First-principles data

formula & space group & case & functional & result \\
\hline
ordered Ta0.5Nb1.5O3 & R-3, No. 148 & - & r²SCAN & centroid of the occupied O p-projected density of states -6.46 eV \\
GaTeF & Cmce, No. 64 & - & r2SCAN+rVV10 & formation enthalpy -1.39 eV per atom \\
LiSb & P4/mmm, No. 123 & - & r2SCAN+rVV10 & total magnetic moment per atom 0.00 μB/atom \\
LaCdAsO & P4/nmm & start: PBE & G₀W₀@PBE & min. direct QP gap from one-shot GW starting from PBE 1.85 eV; direct–fundamental QP gap difference E_dir − E_g (single-shot GW starting from PBE) 0.00 eV \\